Calculations on Na5HF4 (#12) with PET-MAD-S 1.6 (machine-learned potential) yield a cell volume V of 246.8 Å³ and a number of atoms in the cell of 20.
Calculations on In3Pd2 (#164) with MACE-MPA-0 (a learned potential that was trained on PBE), at its own relaxed structure and not DFT's yield a cell volume V (Z = 1) of 103.2 Å³.
Calculations on FeCsO2 (#19) with r2SCAN+U yield a cell volume V of 298.7 Å³ and a number of atoms in the cell of 16.
With PET-OMAD-S (machine-learned potential), we obtain for K4HCl3 (Pm-3m) a cell volume V (8 atoms) of 234.0 Å³.
With r²SCAN, we obtain for Pr3Rh2Sn2 (Pbcm) a cell volume V of 703.6 Å³ and a number of formula units Z of 4.
Calculations on Cd2SSe (P-4m2) with GGA-PBEsol yield a cell volume V of 210.8 Å³, a number of formula units Z of 2 and a volume per atom of 26.36 Å³.
Calculations on CuGe2P3 (#44) with r2SCAN+rVV10 yield a cell volume V of 227.4 Å³, a number of formula units Z of 2 and a volume per atom of 18.95 Å³.
With r2SCAN+rVV10, we obtain for Sn2Mg2As3P (#5) a cell volume V of 426.9 Å³ and a number of formula units Z of 2.
Calculations on FeMnSi2 (#4) with r²SCAN yield a cell volume V of 90.80 Å³ and a number of formula units Z of 2.
With r²SCAN, we obtain for AlCd2AgSe4 (#121) a cell volume V of 427.0 Å³ and a number of formula units Z of 2.
With HISS, we obtain for Zn3CoTe4 (#111) a cell volume V (Z = 1) of 227.8 Å³.
With BLYP, we obtain for B2 ZnAu a cell volume V (2 atoms) of 35.15 Å³.
With r²SCAN, we obtain for Al2InNAs2 (#156) a cell volume V of 120.8 Å³, a number of formula units Z of 1 and a volume per atom of 20.13 Å³.
Calculations on Cr3V (#71) with r²SCAN yield a cell volume V of 103.3 Å³ and a number of atoms in the cell of 8.
With PET-MAD-S 1.6 (machine-learned potential), we obtain for Mn5Si3 (#193) a cell volume V (16 atoms) of 174.2 Å³.
With r²SCAN, we obtain for GaFe3Sc2 (#166) a cell volume V (hexagonal axes, Z = 3) of 273.4 Å³.
Calculations on Fe4Li8O11 (#1) with PBE0 yield a cell volume V of 210.2 Å³, a number of atoms in the cell of 23 and a volume per atom of 9.140 Å³.
Calculations on ilmenite BiNaO3 (#148) with AM05 yield a cell volume V (hexagonal axes, 30 atoms) of 443.4 Å³.
Calculations on ZnYCsSe3 (#63) with SCAN yield a cell volume V (Z = 4) of 727.2 Å³.
Calculations on TiMgB4 (#47) with LDA yield a cell volume V (Z = 1) of 51.76 Å³ and a volume per atom of 8.627 Å³.
With PET-OMat-S (machine-learned potential), we obtain for Zn3MgSi4N8 (#1) a cell volume V of 170.3 Å³ and a number of formula units Z of 1.
Calculations on α-Li2O with r2SCAN0 yield a cell volume V of 93.36 Å³ and a number of formula units Z of 4.
Calculations on BeAgSb (#186) with PET-MAD-S 1.6 (machine-learned potential) yield a cell volume V (Z = 2) of 119.6 Å³.
With r²SCAN, we obtain for YAlB2O6 (C2/c) a cell volume V (40 atoms) of 344.8 Å³.